Computed values

tetragonal Sr₅Mn₅O₁₃ in P4/m, No. 83
functional: DFT (PBEsol)
remark: not the ground state
magnetic moment per formula unit: 19.00 μB

tetragonal CsMgSb in P4/nmm, No. 129
functional: r2SCAN+rVV10
magnetic moment per formula unit: 0.00 μB

orthorhombic Fe₂VO₅ in Cmcm, No. 63
functional: r2SCAN meta-GGA
magnetic moment per formula unit: 0.00 μB

triclinic RuSi₄P₄ in P1, No. 1
functional: HSE06 hybrid DFT
magnetic moment per formula unit: 0.00 μB

orthorhombic Lu₂InF₇ in Cmmm, No. 65
functional: HSE06 hybrid DFT
magnetic moment per formula unit: 0.00 μB

rhombohedral ScTiN₂ in R-3m, No. 166
functional: r2SCAN meta-GGA
magnetic moment per formula unit: 0.00 μB

monoclinic Dy₂VO₅ in P2₁/c, No. 14
functional: r2SCAN+U
remark: 4f moments left out
magnetic moment per formula unit: 0.00 μB

BaS2O7 in Imm2
functional: HSE06 hybrid DFT
magnetic moment per formula unit: 0.00 μB